| formula | space group | theory | remark | result |
|---|---|---|---|---|
| Si (100)–ZrSi interface, with segregated S | - | r²SCAN with HSE06 band edges | this method failed its lab check | electron barrier height 0.44 eV; hole barrier height 0.68 eV |
| Mg4RhPt3 | P4/mmm | DFT-r2SCAN | - | ρλ figure of merit along the worst transport axis 22.3 ×10⁻¹⁶ Ω m² |